DFT results

TiSi2-type TiGe2, Ge vacancy diffusion, path: the easiest that leads in all three directions
functional: r²SCAN on a learned potential's paths
migration energy for three-dimensional diffusion: 0.47 eV